Calculations on In2GaAlN4 (space group Cm) with DFT (PBE) yield a cell volume V of 217.1 Å³ and a number of atoms in the cell of 16.
Calculations on SeSr9Te2 (space group C2/m, #12) with r2SCAN meta-GGA yield a cell volume V of 1153 Å³ and a number of formula units Z of 2.
Calculations on ordered W0.5Mo0.5S0.75Se1.25 (space group Pm, #6) with PBE+D3(BJ) yield a unit cell volume (12 atoms) of 226.5 Å³ and a volume per atom of 18.88 Å³.
Calculations on vanadyl arsenate (space group Cc, #9) with r2SCAN+U yield a volume of the conventional unit cell of 350.0 Å³ and a number of formula units Z of 4.
With r2SCAN meta-GGA, we obtain for Cs2PbSn3Sr (space group P2_1/m, #11) a conventional cell volume of 607.6 Å³ and a number of atoms in the cell of 14.
With DFT (PBEsol), we obtain for Ba2CaO6Ta (space group C2/m, #12) a unit cell volume of 300.8 Å³ and a number of atoms in the cell of 20.
Calculations on S4TaTl3 (space group I-43m, #217) with r2SCAN+rVV10 yield a unit-cell volume of 449.3 Å³ and a number of atoms in the cell of 16.
Calculations on CGeOSn (space group R3m, #160) with SevenNet-0 (machine-learned potential) yield a cell volume (hexagonal axes) of 186.0 Å³, a number of formula units Z of 3 and a volume per atom of 15.50 Å³.
With r2SCAN meta-GGA, we obtain for NbO6SrV (space group P4/mmm, #123) a unit-cell volume (18 atoms) of 228.4 Å³.
With DFT (PBE), we obtain for YMn4Si4 (space group P42/n) a cell volume V of 262.4 Å³ and a number of atoms in the cell of 18.
Calculations on CoNi2Pt2 (space group R-3m, #166) with r2SCAN meta-GGA yield a unit-cell volume (hexagonal axes) of 192.6 Å³, a number of atoms in the cell of 15 and a volume per atom of 12.84 Å³.
With r2SCAN+rVV10, we obtain for Br2Cl2Cs2Sr (space group I2_12_12_1, #24) a unit cell volume (Z = 4) of 1030 Å³.
Calculations on ordered Mg0.375Cd0.625Te (space group Pm, #6) with PET-MAD-S 1.6+D3(BJ) (machine-learned potential) yield a cell volume of 543.0 Å³ and a number of atoms in the cell of 16.
Calculations on EuI2 (space group Pnma) with CHGNet 0.3.0 (machine-learned potential) yield a unit cell volume (12 atoms) of 522.9 Å³.
With DFT-LDA, we obtain for AlCu2Pt (space group P4/mmm, #123) a unit cell volume of 50.15 Å³, a number of atoms in the cell of 4 and a volume per atom of 12.54 Å³.
Calculations on As4BeMgSi2 (space group I-4, #82) with mBEEF yield a volume of the unit cell of 336.4 Å³ and a number of formula units Z of 2.
With HSE06 hybrid DFT, we obtain for lead carbonate (space group Pmmn, #59) a cell volume V (10 atoms) of 130.4 Å³ and a volume per atom of 13.04 Å³.
Calculations on Ag24CAs7HS31 (space group Cm, #8) with r2SCANh yield a unit cell volume (128 atoms) of 2853 Å³.
Calculations on Mg15Be3Al2 (space group P-6m2) with r2SCAN meta-GGA yield a unit-cell volume (20 atoms) of 396.8 Å³.
Calculations on MgFe4Sn6 (space group I-42m) with r2SCAN meta-GGA yield a unit cell volume of 442.1 Å³ and a number of atoms in the cell of 22.
With DFT (PBEsol), we obtain for OPb2Zr6 (space group P-3m1, #164) a conventional cell volume of 178.9 Å³, a number of formula units Z of 1 and a volume per atom of 19.87 Å³.
Calculations on CaGe4LaMn4 (space group P4/mmm, #123) with PET-OMat-S (machine-learned potential) yield a cell volume (Z = 1) of 178.3 Å³ and a volume per atom of 17.83 Å³.
Calculations on MgMn7 (space group Im-3m, #229) with r2SCAN meta-GGA yield a cell volume V of 249.0 Å³ and a number of atoms in the cell of 16.
With SevenNet-0 (machine-learned potential), we obtain for antiperovskite AlCGd3 a unit cell volume (5 atoms) of 120.3 Å³ and a volume per atom of 24.05 Å³.